DFT results

PET-OMat-S (machine-learned potential) gives AcZn2PAs4 (space group I-42m, tetragonal) a cell volume of 384.5 Å³ and a number of atoms in the cell of 16. DFT (r2SCAN) gives Ti5Ni6Al (space group Immm) a cell volume (24 atoms) of 314.1 Å³. DFT (PBEsol) gives calcite-type zinc(II) carbonate a cell volume (hexagonal axes) of 280.4 Å³ and a number of formula units Z of 6. SevenNet-0 (machine-learned potential) gives PbSnMgSe3 (space group Imm2) a cell volume of 315.2 Å³, a number of atoms in the cell of 12 and a volume per atom of 26.27 Å³. hybrid DFT (HSE06) gives disodium sulfite (Na2SO3) (space group P-3, trigonal) a cell volume of 159.7 Å³ and a number of atoms in the cell of 12. hybrid DFT (HSE06) gives LaCo2SiAs (space group I4mm, tetragonal) (remark: doubtful: the cell isn't fully relaxed) a cell volume (Z = 2) of 165.6 Å³. PET-MAD-S 1.6 (machine-learned potential) predicts that Hg2Zn4SSe5 (space group Cm, monoclinic) has a cell volume (Z = 2) of 583.7 Å³. DFT (PBE) predicts that Sc2TaNbO8 (scandium tantalum niobium oxide) (space group P2, monoclinic) has a cell volume of 142.2 Å³, a number of formula units Z of 1 and a volume per atom of 11.85 Å³. SG4 gives Ag2SnSTe2 (space group P3m1, trigonal) a cell volume (6 atoms) of 138.2 Å³. SevenNet-0 (machine-learned potential) gives SiC (space group Pmm2) a cell volume of 86.25 Å³, a number of formula units Z of 4 and a volume per atom of 10.78 Å³. DFT (r2SCAN) predicts that BaSr2Mn2Si4O14 (space group C2, monoclinic) has a cell volume (Z = 2) of 587.9 Å³. DFT (PBEsol) predicts that HfPt2O6 (hafnium platinum oxide) (space group P-31m, trigonal) has a cell volume (Z = 1) of 101.4 Å³. DFT (r2SCAN) predicts that the Fe-Ir compound FeIr4 (space group I4/m, tetragonal) has a cell volume of 138.6 Å³ and a number of atoms in the cell of 10. DFT (r2SCAN) gives LiMgCr4Se8 (lithium magnesium chromium selenide) (space group F-43m, cubic) a cell volume of 1202 Å³ and a number of formula units Z of 4. DFT (r2SCAN) predicts that Be2SnSiP4 (space group I-4, tetragonal) has a cell volume of 291.8 Å³, a number of formula units Z of 2 and a volume per atom of 18.24 Å³. PET-MAD-S 1.6+D3(BJ) (machine-learned potential) gives YGa2N3 (yttrium gallium nitride) (space group P3m1, trigonal) a cell volume (12 atoms) of 161.4 Å³. SevenNet-l3i5 (machine-learned potential) predicts that TaNbN2 (tantalum niobium nitride) (space group P4/mmm, tetragonal) has a cell volume of 43.59 Å³ and a number of formula units Z of 1. MACE-MPA-0 (machine-learned potential) gives CdMgSn2O6 (cadmium magnesium tin oxide) (space group R3, rhombohedral) a cell volume (hexagonal axes, 30 atoms) of 375.3 Å³. DFT (PBEsol) gives ZrVO4F (space group C2/m, monoclinic) a cell volume of 374.8 Å³, a number of atoms in the cell of 28 and a volume per atom of 13.39 Å³. DFT (PBE) predicts that B2 ScAl (space group Pm-3m, cubic) has a cell volume of 38.50 Å³ and a number of atoms in the cell of 2. SevenNet-0 (machine-learned potential) predicts that the Pd-Fe-Co compound Pd2Fe2Co3 (space group R3m, rhombohedral) has a cell volume (hexagonal axes) of 267.2 Å³ and a number of atoms in the cell of 21. MACE-MPA-0 (machine-learned potential) gives LiAgTe (lithium silver telluride) (space group F-43m, cubic) a cell volume (12 atoms) of 283.5 Å³ and a volume per atom of 23.62 Å³. DFT (r2SCAN) predicts that Ti4MoN4 (titanium molybdenum nitride) (space group I4/m, tetragonal) has a cell volume (Z = 2) of 187.0 Å³. SOGGA11 predicts that CaAlGaSe4 (calcium aluminum gallium selenide) (space group Ama2, orthorhombic) has a cell volume (28 atoms) of 718.2 Å³ and a volume per atom of 25.65 Å³. DFT (PBEsol) predicts that Dy2O2Se (space group P-3m1) has a cell volume of 84.13 Å³ and a number of atoms in the cell of 5. DFT (PBEsol) gives the Re-Co-Pt compound Re3Co3Pt2 (space group P-6m2, hexagonal) a cell volume of 104.9 Å³ and a number of atoms in the cell of 8. SevenNet-0 (machine-learned potential) gives In3BN4 (space group P-43m) a cell volume (Z = 1) of 104.4 Å³. DFT (PBE) predicts that barium zinc fluoride (BaZnF4) (space group R-3m, rhombohedral) has a cell volume (hexagonal axes, Z = 3) of 283.9 Å³ and a volume per atom of 15.77 Å³. r2SCAN+rVV10 gives CaCd2As2 (calcium cadmium arsenide) (space group P-3m1, trigonal) a cell volume (Z = 1) of 119.1 Å³. r2SCAN+rVV10 gives Tl6O2Se (space group P31m, trigonal) a cell volume of 230.4 Å³ and a number of atoms in the cell of 9. MACE-MPA-0 (machine-learned potential) predicts that antifluorite dipotassium monoxide has a cell volume (Z = 4) of 276.1 Å³. SOGGA predicts that the La-Ir-Al compound LaIr2Al2 (space group I4/mmm, tetragonal) has a cell volume of 184.5 Å³ and a number of formula units Z of 2.